Calculated properties

GaRu2V2 (space group Cmcm, #63), (110) facet, slab thickness = 5.9 Å by HSE -> theoretical band gap 0.00 eV
L12 InZr3 by r²SCAN -> theoretical band gap 0.00 eV
InSc3Bi4O16 (space group P2, #3) by G0W0 with spin-orbit coupling -> theoretical band gap 2.42 eV
Np2LaNa3Se6 (space group C2/m, #12) by HSE -> theoretical band gap 1.46 eV
BiMg2Rb2Sb (space group P4mm, #99) by HSE -> theoretical band gap 1.39 eV
Pu2InBr6 (space group P-31m, #162) by r2SCAN+U -> theoretical band gap 0.24 eV
SnRu3W5Ti (space group P4/nmm, #129) by r²SCAN -> theoretical band gap 0.00 eV
Bi2S2Te (space group C2/m) by vdW-DF -> theoretical band gap 1.02 eV
SnCdRbCs (space group P21/m, #11) by HSE -> theoretical band gap 0.58 eV
Rh3La5 (space group P-1, #2) by r²SCAN -> theoretical band gap 0.00 eV
Ba2SbSnP (space group P21/m, #11) by HSE -> theoretical band gap 0.41 eV
Ag2ClF (space group Cmce, #64) by HSE -> theoretical band gap 2.26 eV